Crystal, Space group, Method, Result
Sr2Ir3Al9, "Cmcm, No. 63", r2SCAN meta-GGA, cell volume V (56 atoms) 991.2 Å³
SrCa3Zr4O12, "P-42m, No. 111", r2SCAN meta-GGA, conventional cell volume 268.0 Å³; number of formula units Z 1
K2Mn(SO4)2·2H2O, "P-1, No. 2", BEEF-vdW, cell volume 487.9 Å³; number of formula units Z 2
Fe2MoO6, "P4_2/mnm, No. 136", r2SCAN+U, unit cell volume 191.9 Å³; number of atoms in the cell 18; volume per atom 10.66 Å³
MnAlO2(BO3), "P-1, No. 2", r2SCAN+U, unit cell volume (80 atoms) 672.8 Å³
SnGe4Si, "C2, No. 5", PET-OMAD-S (machine-learned potential), conventional cell volume (Z = 4) 512.8 Å³
C4H4N6S4Zn, "P2_12_12_1, No. 19", r2SCAN+rVV10, unit cell volume (Z = 4) 993.3 Å³
Si5GeSn4, P1, PET-OMat-S (machine-learned potential), cell volume V 263.3 Å³; number of atoms in the cell 10
Cs4K2Cd2O, "C2/m, No. 12", r2SCAN meta-GGA, conventional cell volume (Z = 2) 874.1 Å³
ZrAlNi6, "P4/mmm, No. 123", r2SCAN meta-GGA, volume of the unit cell (8 atoms) 95.04 Å³; volume per atom 11.88 Å³
ordered In0.6Al0.4P0.6As0.4, "R3m, No. 160", HSE06 hybrid DFT, unit cell volume (hexagonal axes) 737.0 Å³; number of atoms in the cell 30
SrMgZn2In2, "P-3m1, No. 164", WC, volume of the unit cell (Z = 1) 138.1 Å³
ordered Cs0.5Rb1.5HgSn, "Pm, No. 6", r2SCAN meta-GGA, unit cell volume (8 atoms) 344.8 Å³
Hf2SeBr5, "Cm, No. 8", rev-vdW-DF2, cell volume (16 atoms) 462.1 Å³; volume per atom 28.88 Å³
Ti3CN2, Immm, MACE-MPA-0 (machine-learned potential), unit cell volume (Z = 2) 116.1 Å³; volume per atom 9.673 Å³
wurtzite SiGe, P63mc, r2SCAN meta-GGA, unit cell volume 85.74 Å³; number of formula units Z 2
TiNbGe4, F222, TM, unit cell volume (24 atoms) 375.1 Å³
Ti4O5, "I4/m, No. 87", r2SCAN meta-GGA, unit cell volume (18 atoms) 180.2 Å³
orthorhombic tridymite (silica), "C222_1, No. 20", Tersoff (force field), volume of the conventional unit cell 376.9 Å³; number of formula units Z 8
Co2AgNi6Cu6, "Fmm2, No. 42", EAM (force field), unit cell volume 708.6 Å³; number of formula units Z 4
CaY2ScBi4, "P2/m, No. 10", r2SCAN+rVV10, cell volume 244.1 Å³; number of formula units Z 1
FeNiPt2, "P4/mmm, No. 123", r2SCAN meta-GGA, cell volume V 54.12 Å³; number of atoms in the cell 4
soda niter (sodium nitrate), -, r2SCAN meta-GGA, "volume of the unit cell (hexagonal axes, 30 atoms) 365.4 Å³"
Be4Ga4SbAs3Te4, P2221, r2SCAN+rVV10, unit-cell volume (Z = 2) 743.0 Å³